| crystal | space group | system | method | remark | result |
|---|---|---|---|---|---|
| BaAg2TiSe3S | P1 | - | r²SCAN+SOC | The undoped crystal's own electrons and holes change the coefficient by 10 μV/K or more up to 10¹⁸ per cm³ at 900 K, and the second set's often at heavier doping and lower temperature too. Those values hang on the gap, and on giving electrons and holes the same relaxation time. r2SCAN usually makes a gap too narrow. HSE06 gives these bands a gap of 1.33 eV | undoped Seebeck coefficient (600 K) 378 μV/K; undoped Seebeck coefficient (900 K) 293 μV/K |
| Ti2Ge | I4/mmm, no. 139 | - | DFT-r2SCAN | - | resistivity times mean free path, ρλ (along c) 13.50 10⁻¹⁶ Ω m²; energy relative to the P-62m structure 41.56 meV/atom |
| GaAl4As4Sb | Imm2 | - | PET-OMAD-S (machine-learned potential) | - | elastic Debye temperature 328.1 K |
| ScMn6Ge6 | P6/mmm, no. 191 | - | DFT-r2SCAN | - | unscreened plasma energy of free electrons 2.08 eV; least unscreened plasma energy over polarisations 1.41 eV; lowest plasmon 19.19 eV; sunlight absorbed by an opaque piece 46 %; daylight through a 10 nm film 25 %; width of hyperbolic range 0.00 eV |
| YVMnGe2 | I-4m2, no. 119 | - | DFT-r2SCAN | - | site moments (Y) -0.11 μB; site moments (V) -1.96 μB; site moments (Mn) 3.40 μB |
| BaLaAg2 | Pmn21, no. 31 | - | DFT-r2SCAN | - | interband ε2 (3 eV) 7.9; interband ε2 (5 eV) 4.4 |
| KSrHgI5 | C2/c, no. 15 | - | r²SCAN+rVV10 | - | quadrupole coupling size (Sr) 30.5 MHz; highest NQR line (Sr) 5.06 MHz |
| K3YCl6 | R-3, no. 148 | Cl_{i}^{0} defect, 30-atom simulation cell, with respect to the elemental phases | DFT (LDA) | doubtful: it includes the strain energy of another functional's geometry | formation energy 0.4 eV |
| BaSrIrZn6 | P3m1, no. 156 | - | BEEF-vdW | - | calculated band gap 0.0 eV |
| CsCl-type PdAl | - | - | HSEsol | doubtful | density of states within about 0.4 eV of the Fermi level 0.283 states/eV per atom |
| C4H6N2O4 | P-1 | - | r²SCAN+rVV10 shifted to the HSE06 gap | - | onset of direct absorption at 1 per μm 4.92 eV; calculated onset above band gap 0.25 eV; onset of direct absorption at 10 per μm 5.43 eV; direct absorption at 589 nm 0.00 per μm; efficiency of an ideal solar cell 0.5 μm thick by direct absorption 0.0 % |
| LaAg6Al2 | P4/mmm, no. 123 | - | DFT-r2SCAN | - | states at the Fermi level per eV per atom of its element (La 5d) 0.93; states at the Fermi level per eV per atom of its element (La 4f) 0.078; states at the Fermi level per eV per atom of its element (Ag 4d) 0.048; states at the Fermi level per eV per atom of its element (Al 3p) 0.55 |
| Mg3Y2Co2 | Cmmm | (100) surface, 5.6 Å film | HISS | - | calculated band gap 0.0 eV |
| La2Ni6B | R-3m, no. 166 | - | DFT-r2SCAN | - | interband ε2 (0.5 eV) 50; interband ε2 (0.75 eV) 34; interband ε2 (1 eV) 35; interband ε2 (1.25 eV) 30; interband ε2 (1.5 eV) 26; interband ε2 (2 eV) 26 |
| A15 Fe | Pm-3n, no. 223 | - | DFT-PBEsol | - | electron phonon coupling lambda (carriers by spin, minority) 0.20; transport electron phonon coupling (carriers by spin, minority) 0.19 |
| Cm2RuH6 | Fm-3m | - | DFT-r2SCAN | - | sizes of spin moments (with spin-orbit coupling, Cm) 6.55 μB; sizes of spin moments (with spin-orbit coupling, Ru) 0.15 μB; net spin moment (with spin-orbit coupling) 14.98 μB per formula unit |